First-principles data

crystal  space group  method  remark  result
Nb2Mo2C3  C2/m, monoclinic  DFT (r2SCAN)  -  total magnetic moment per formula unit 0.00 μB
Sr4Mg3MnF16  Cm, monoclinic  DFT (r2SCAN)  another spin order may be lower  net moment 4.99 μB/formula unit
BiMg2Fe3O9  P6322, hexagonal  r2SCAN+U  the magnetic order is undecided  net moment 0.00 μB/formula unit
Sr2TiGeO6  Fm-3m, cubic  HSEsol  -  magnetic moment per formula unit 0.00 μB
double perovskite Ba2ScTaO6  Fm-3m, cubic  hybrid DFT (HSE06)  -  magnetic moment 0.00 μB per formula unit
NaBaFe4As4  Cmmm, orthorhombic  DFT (r2SCAN)  -  total magnetic moment 0.00 μB/formula unit
Zr4TiZnSb2  I4/mcm, tetragonal  DFT (r2SCAN)  -  magnetic moment 0.00 μB per formula unit
TiYO3  P3m1  LAK  another spin order may be lower  magnetic moment 1.0 μB per formula unit
ScSi(SH)S3  Cm, monoclinic  r2SCAN+rVV10  -  net moment 0.00 μB/formula unit
LiNiSn  P4/nmm, tetragonal  DFT (r2SCAN)  -  magnetic moment per formula unit 0.00 μB
Ba2TiMoO6  Fm-3m, cubic  DFT (r2SCAN)  -  total spin moment 0.00 μB per formula unit
Hf7Te8  P4mm, tetragonal  r2SCAN+D4  -  magnetic moment 0.00 μB per formula unit
PuTa2Rh9  P-3m1, trigonal  DFT (r2SCAN)  another spin order may be lower  total magnetization per formula unit 3.79 μ_B
GeICl  P4mm, tetragonal  rev-vdW-DF2  -  total magnetic moment 0.00 μB per formula unit
Ta5Be12Bi28  P3m1, trigonal  DFT (r2SCAN)  -  total magnetic moment 0.00 μB per formula unit
orthorhombic MnCoGe  -  PBEsol+SOC  -  total magnetization per formula unit 3.59 μ_B